Calculated properties

Crystal, Symmetry, Functional, Result
AmB4O8, "C2/c, no. 15", DFT-HSE06, "computed smallest direct band-gap energy Eg,dir 1.86 eV"
MnCeKTe3, "Cmcm, no. 63", DFT-HSE06, "computed smallest direct band-gap energy Eg,dir 2.45 eV"
EuCa3N2I2, "Pm, no. 6", DFT-r2SCAN, "computed smallest direct band-gap energy Eg,dir 0.32 eV; computed Eg (with SOC) 0.13 eV"
Cr3CuO8, "C2/m, no. 12", r2SCAN+U, "computed smallest direct band-gap energy Eg,dir 0.35 eV"